Computed values

Formula & Theory & Result \\
\hline
hexagonal HfB$_2$(11$\bar{2}$0)/orthorhombic HfSi(210) interface & r2SCAN+rVV10 & work of separation 3.50 J/m²; shortest distance across 2.04 Å; contact potential 0.0494 eV \\
R-3m Bi2Te3(0001) on Fm-3m LaN(100) & r2SCAN+rVV10 & work of separation 0.64 J/m²; shortest distance across 2.15 Å \\
rhombohedral CaCO$_3$(0001)/cubic Xe(111) interface & r2SCAN+rVV10 & work of separation 0.13 J/m²; shortest distance across 3.46 Å; interface dipole 0.24 eV \\
cubic BP(110)/tetragonal TmOI(001) interface & r2SCAN+rVV10 & work of separation 0.21 J/m²; shortest distance across 3.77 Å; interface dipole 0.10 eV \\